DFT results

Within r²SCAN+U, LaMn3Rh4O12 in Im-3 is found to have a net moment per formula unit of 0.00 μB.